Calculated properties

[DFT-r2SCAN] Nb3Te4 (P63/m): magnetic moment = 0.00 μB/formula unit
[r2SCAN+rVV10] Ba5CdSb2 (barium cadmium antimonide) (No. 140): magnetic moment = 0.55 μB/formula unit
[r2SCAN+rVV10] CaBe2Se3 (calcium beryllium selenide) (No. 36): magnetic moment = 0.00 μB/formula unit
[DFT-r2SCAN] NaAl3Ti2O9 (sodium aluminum titanium oxide) (No. 148): magnetic moment = 0.00 μB/formula unit
[r2SCAN+rVV10] AgAuIn2S4 (silver gold indium sulfide) (No. 121): magnetic moment = 0.00 μB/formula unit
[DFT-r2SCAN] Ti3ZnGa3Al3 intermetallic (No. 38): magnetic moment = 0.00 μB/formula unit
[r2SCAN+U] MnSiF6 (R-3): magnetic moment = 0.00 μB/formula unit
[DFT-r2SCAN] Ti3IrO (Cmcm): magnetic moment = 0.00 μB/formula unit
[r2SCAN+rVV10] orthorhombic praseodymium gallate (remark: 4f moments left out): magnetic moment = 0.00 μB/formula unit
[r2SCAN+rVV10] In4O6F (No. 215): magnetic moment = 1.00 μB/formula unit
[r2SCAN+rVV10] CaCN2 (R-3m): magnetic moment = 0.00 μB/formula unit
[r2SCAN+rVV10] TlHgF6 (thallium mercury fluoride) (No. 2): magnetic moment = 0.00 μB/formula unit
[r2SCAN+rVV10] KTlZnCl4 (potassium thallium zinc chloride) (No. 11): magnetic moment = 0.00 μB/formula unit
[r2SCAN+U] KMn(SO4)2 (No. 12): magnetic moment = 0.00 μB/formula unit
[PBEsol+SOC] VNiIrPt intermetallic (No. 47): magnetic moment = 0.29 μB/formula unit
[DFT-r2SCAN] Ca4RhIn intermetallic (No. 2): magnetic moment = 0.00 μB/formula unit